DFT-r2SCAN gives Ir2 Mn1 Rh1 [P4/mmm] a normalized volume derivative of the magnetic moment, (V/M)(dM/dV) of 0.99 and a bulk modulus (K) of 263 GPa.
DFT-r2SCAN gives Mn2 Ni3 Si1 [P6_3/mmc] a normalized volume derivative of the magnetic moment, (V/M)(dM/dV) of 0.53 and a bulk modulus (K) of 167 GPa.
DFT-r2SCAN predicts that Mn1 Rh5 Zn6 [Immm] has a normalized volume derivative of the magnetic moment, (V/M)(dM/dV) of 0.42 and a bulk modulus (K) of 174 GPa.
r2SCAN+U gives CrSnRuO6 [P42nm] a normalized volume derivative of the magnetic moment, (V/M)(dM/dV) of 0.48 and a bulk modulus (K) of 217 GPa.
DFT-r2SCAN gives Co2 La1 Si4 Y1 [Amm2] a normalized volume derivative of the magnetic moment, (V/M)(dM/dV) of 17.7 and a bulk modulus (K) of 117 GPa.
r2SCAN+U gives Ir1 Mn1 O6 Rh1 [P-31c] a normalized volume derivative of the magnetic moment, (V/M)(dM/dV) of 1.59 and a bulk modulus (K) of 101 GPa.
DFT-r2SCAN gives C1 Co3 Y1 [Pm-3m] a normalized volume derivative of the magnetic moment, (V/M)(dM/dV) of 1.62 and a bulk modulus (K) of 156 GPa.